According to LAK, Li3Al2 in R-3m has a unit cell volume (hexagonal axes) of 239.4 Å³ and a number of atoms in the cell of 15.

At the vdW-DF3-opt2 level, LaPt2Mg2 in P4/mmm shows a unit cell volume of 105.4 Å³ and a number of formula units Z of 1.

At the optB88-vdW level, La3Se4 in R-3m shows a unit cell volume (hexagonal axes) of 664.7 Å³ and a number of atoms in the cell of 21.

At the rev-vdW-DF2 level, iron selenide (FeSe) in Cmme shows a unit cell volume (Z = 4) of 146.7 Å³.

At the CHGNet 0.3.0 (machine-learned potential) level, MnFe in P4/mmm shows a unit cell volume (2 atoms) of 21.09 Å³ and a volume per atom of 10.55 Å³.

According to r2SCAN, Nb8AsSe in P21/m has a unit cell volume of 364.4 Å³ and a number of formula units Z of 2.

At the r2SCAN level, NaInSe2 in R-3m shows a unit cell volume (hexagonal axes) of 289.0 Å³ and a number of formula units Z of 3.

According to EAM (force field), Ta7Mo in R-3m has a unit cell volume (hexagonal axes) of 423.9 Å³ and a number of atoms in the cell of 24.

At the HISS level, Sr3Al2Cd4 in C2/m shows a unit cell volume of 514.3 Å³ and a number of formula units Z of 2.

At the LDA level, NaCl-type tin selenide shows a unit cell volume (Z = 4) of 205.9 Å³.

At the r²SCAN+U level, Mn2ScTaO6 in P1 shows a unit cell volume (20 atoms) of 243.2 Å³.

According to r²SCAN+rVV10, Nb2Se3S in P3m1 has a unit cell volume of 129.8 Å³, a number of atoms in the cell of 6 and a volume per atom of 21.63 Å³.

According to r²SCAN+rVV10, Ba3NiGa in P-6m2 has a unit cell volume of 202.0 Å³ and a number of atoms in the cell of 5.

At the r2SCAN level, Zr6Si2P in P-62m shows a unit cell volume of 174.5 Å³ and a number of formula units Z of 1.

According to r2SCAN, Ba4ScCrMo2O12 in R-3m has a unit cell volume (hexagonal axes) of 792.0 Å³, a number of atoms in the cell of 60 and a volume per atom of 13.20 Å³.

According to r2SCAN, RuRh2Co2Al5 in Cm has a unit cell volume of 249.4 Å³ and a number of formula units Z of 2.

According to PBE, Pd2NiP in I-4 has a unit cell volume (Z = 8) of 428.5 Å³.

At the OFR2 level, Mg2Zn2STe3 in Pmm2 shows a unit cell volume of 220.8 Å³ and a number of formula units Z of 1.

At the r²SCAN+U level, Fe(SeO4)F in C2/c shows a unit cell volume (Z = 4) of 360.4 Å³.

According to PET-OMat-S (machine-learned potential), LiLaO2 in P4/nmm has a unit cell volume of 117.6 Å³, a number of atoms in the cell of 8 and a volume per atom of 14.70 Å³.

At the PBEsol level, silver (Ag) in Fm-3m shows a unit cell volume (4 atoms) of 66.58 Å³ and a volume per atom of 16.65 Å³.

At the PET-MAD-S 1.6 (machine-learned potential) level, Pb2Sn2SeSTe2 in Pm shows a unit cell volume of 248.8 Å³ and a number of atoms in the cell of 8.

According to MACE-MPA-0 (machine-learned potential), BST50 (BaSrTi2O6) in Fm-3m has a unit cell volume of 508.0 Å³, a number of atoms in the cell of 40 and a volume per atom of 12.70 Å³.

At the r²SCAN+U level, Fe4F13 in Cm shows a unit cell volume (34 atoms) of 444.4 Å³.

At the GFN1-xTB (tight binding) level, Ag3CuCl2Br2 in R-3m shows a unit cell volume (hexagonal axes, Z = 3) of 523.8 Å³.

According to PBEsol, BaPd2Al in Pmmn has a unit cell volume (Z = 2) of 184.9 Å³ and a volume per atom of 23.11 Å³.

According to r²SCAN0, BaCa2Br6 in P-31m has a unit cell volume of 332.1 Å³ and a number of formula units Z of 1.

At the MS2 level, indium suboxide (In2O) in Pn-3m shows a unit cell volume (6 atoms) of 125.4 Å³.

According to r²SCAN+D3(BJ), W2Mo2Se7S in P1 has a unit cell volume of 242.4 Å³, a number of atoms in the cell of 12 and a volume per atom of 20.20 Å³.

According to PET-OMat-S (machine-learned potential), ScTaRu2Si2 in Pmn21 has a unit cell volume of 185.0 Å³ and a number of formula units Z of 2.

At the r2SCAN level, Fe2Ga3 in P-3m1 shows a unit cell volume (Z = 1) of 73.55 Å³.

According to HSE06, TlCrS2 in R-3m has a unit cell volume (hexagonal axes) of 249.5 Å³ and a number of atoms in the cell of 12.